Computed values

Q: What does MPB, on r2SCAN with the gap of HSE06 give for Ra₄Al₂O₇ [P2₁/c]?
A: The min. wavelength for anomalous dispersion (negative β2) in a waveguide is 626 nm.